{"compound": "MoCrBiNaO8", "space_group": "I-4", "method": "r²SCAN", "mean Na Bader volume [Å^3]": 8.3, "mean Bi Bader volume [Å^3]": 16.4, "mean Cr Bader volume [Å^3]": 6.7, "mean Mo Bader volume [Å^3]": 9.9, "mean O Bader volume [Å^3]": 14.2}